{"compound": "Ba₄BiTe₂Br", "space_group": "I4/mmm, #139", "method": "r2SCAN+D4", "cell volume V [Å³]": 691.8, "number of formula units Z": 2}
{"compound": "Sc₃₂OsSb₃₁", "space_group": "Im3̄m, #229", "method": "PBEsol", "volume of the conventional unit cell [Å³]": 2900, "number of formula units Z": 2}
{"compound": "Pb₂LiCuS₂F₂", "space_group": "P4̄m2, #115", "method": "PBEsol", "volume of the conventional unit cell [Å³]": 133.9, "number of atoms in the cell": 8, "volume per atom [Å³]": 16.74}
{"compound": "MgSn₃O₄", "space_group": "P4mm, #99", "method": "optB88-vdW", "volume of the conventional unit cell [Å³]": 148.0, "number of atoms in the cell": 8, "volume per atom [Å³]": 18.50}
{"compound": "Sr₄CuTi₃O₁₂", "space_group": "Im3̄m, #229", "method": "r2SCAN", "unit cell volume (40 atoms) [Å³]": 470.4}
{"compound": "NaNCO", "space_group": "R3m, #160", "method": "MS2", "unit cell volume (hexagonal axes) [Å³]": 168.0, "number of formula units Z": 3}
{"compound": "Ba₂NF", "space_group": "R3̄m, #166", "method": "r2SCAN", "cell volume (hexagonal axes, 12 atoms) [Å³]": 275.2}
{"compound": "CrAs₃", "space_group": "Im3̄, #204", "method": "r2SCAN", "cell volume V (Z = 8) [Å³]": 650.2}
{"compound": "Mn4Fe3Al", "space_group": "P4/mmm", "method": "r2SCAN", "conventional cell volume (8 atoms) [Å³]": 103.8, "volume per atom [Å³]": 12.97}
{"compound": "beta-Sn₃N₄", "space_group": "P6₃/m, #176", "method": "PET-OMat-S (machine-learned potential)", "cell volume V [Å³]": 239.9, "number of formula units Z": 2}
{"compound": "monoclinic Ga₂Se₃", "method": "HSE06+D3", "cell volume V (20 atoms) [Å³]": 475.0, "volume per atom [Å³]": 23.75}
{"compound": "SrBiO3", "space_group": "P21/c", "method": "PBEsol", "volume of the unit cell (20 atoms) [Å³]": 306.8}
{"compound": "ZrRhAl", "space_group": "P6̄2m, #189", "method": "r2SCAN", "volume of the conventional unit cell [Å³]": 154.4, "number of formula units Z": 3}
{"compound": "Ta2Te3", "space_group": "C2/m", "method": "r2SCAN+D3(BJ)", "unit cell volume [Å³]": 525.4, "number of formula units Z": 4}
{"compound": "BaBeUN₃", "space_group": "P2₁/m, #11", "method": "r2SCAN", "unit cell volume [Å³]": 188.3, "number of formula units Z": 2}
{"compound": "Mg₂LaBiO₆", "space_group": "R3̄, #148", "method": "r2SCAN", "conventional cell volume (hexagonal axes) [Å³]": 412.7, "number of atoms in the cell": 30}
{"compound": "TaNbMo₂P₄", "space_group": "Pmm2, #25", "method": "HSE06", "volume of the unit cell (8 atoms) [Å³]": 118.7}
{"compound": "HfMoSe4", "space_group": "Cmmm", "method": "PBEsol", "unit cell volume (12 atoms) [Å³]": 276.1}
{"compound": "Mn₂SiN₃", "space_group": "Cc, #9", "method": "r2SCAN", "volume of the conventional unit cell [Å³]": 258.5, "number of formula units Z": 4}
{"compound": "Zr3SnN", "space_group": "Pm-3m", "method": "r2SCAN", "cell volume V [Å³]": 92.10, "number of atoms in the cell": 5, "volume per atom [Å³]": 18.42}
{"compound": "K2SnHfTe3Se", "space_group": "Pm", "method": "mBEEF", "unit cell volume (Z = 1) [Å³]": 265.0}
{"compound": "KTlZn2Bi2", "space_group": "P-3m1", "method": "SCAN", "unit cell volume (Z = 1) [Å³]": 188.9, "volume per atom [Å³]": 31.48}
{"compound": "MoSSe", "space_group": "P6̄m2, #187", "method": "LDA", "cell volume V (Z = 2) [Å³]": 108.5}
{"compound": "InGa₃Te₄", "space_group": "P3m1, #156", "method": "r2SCAN+D3(BJ)", "conventional cell volume [Å³]": 253.1, "number of formula units Z": 1, "volume per atom [Å³]": 31.64}
{"compound": "La₂PtGe₆", "space_group": "C2/m, #12", "method": "r2SCAN", "cell volume [Å³]": 780.1, "number of atoms in the cell": 36}
{"compound": "KYSSe", "space_group": "R3m", "method": "TPSS", "unit-cell volume (hexagonal axes) [Å³]": 333.1, "number of formula units Z": 3, "volume per atom [Å³]": 27.76}
{"compound": "CsMgH₃", "space_group": "Pnma, #62", "method": "r2SCAN", "unit cell volume (20 atoms) [Å³]": 459.2, "volume per atom [Å³]": 22.96}
{"compound": "Sn₂GeSi₃N₈", "space_group": "Pm, #6", "method": "PET-OMat-S (machine-learned potential)", "volume of the unit cell [Å³]": 179.2, "number of atoms in the cell": 14, "volume per atom [Å³]": 12.80}
{"compound": "W₆Mo", "space_group": "I4/mmm, #139", "method": "r2SCAN", "unit cell volume (Z = 2) [Å³]": 222.2}
{"compound": "Cs₂Li₂Hg₃S₅", "space_group": "Cm, #8", "method": "r2SCAN+rVV10", "unit cell volume (24 atoms) [Å³]": 626.4, "volume per atom [Å³]": 26.10}
{"compound": "GeSi3O8", "space_group": "P3m1", "method": "LDA", "volume of the unit cell [Å³]": 209.7, "number of formula units Z": 1, "volume per atom [Å³]": 17.48}
{"compound": "InSnBi", "space_group": "I4mm", "method": "r2SCAN+rVV10", "conventional cell volume [Å³]": 167.6, "number of formula units Z": 2}